## cubic intermetallic Ca2AuSn (Fm-3m), 197Au Mössbauer spectrum
r²SCAN results
quadrupole splitting ΔE_Q of Au: 0.00 mm/s